{"compound": "Mg6S2Se3Te", "space_group": "Pm", "method": "r²SCAN", "unit cell volume [Å³]": 312.2, "number of atoms in the cell": 12}
{"compound": "rhombohedral ZnSiAs2", "space_group": "#160", "method": "PET-OMat-S (machine-learned potential)", "conventional cell volume (hexagonal axes) [Å³]": 271.2, "number of formula units Z": 3}
{"compound": "trigonal CsPbIrH6", "space_group": "#156", "method": "DFT-LDA", "unit cell volume [Å³]": 127.9, "number of formula units Z": 1}
{"compound": "tetragonal Ca3Al2O6", "space_group": "#139", "method": "r²SCAN", "cell volume (Z = 2) [Å³]": 252.3}